Computed values

Ge$_3$S$_5$Se in Cm, monoclinic by r2SCAN+D3(BJ) => E$_{form}$ -0.32 eV atom⁻¹
GaMn$_4$MgC$_2$ in P$\bar{6}$m2, hexagonal by r2SCAN => Mn 3d orbital occupancy per atom 5.6, centroid of the occupied Mn 3d PDOS (E$_F$ = 0) -2.89 eV, Ga 4s orbital occupancy per atom 1.2, centroid of the occupied Ga 4s PDOS (E$_F$ = 0) -6.81 eV, Ga 4p orbital occupancy per atom 2.4, centroid of the occupied Ga 4p PDOS (E$_F$ = 0) -3.83 eV